Computed values

HSE06 run on SrRu2GeP in I4mm, No. 107 finished: average DOS within approximately ±0.4 eV of the Fermi level = 0.333 states/eV per atom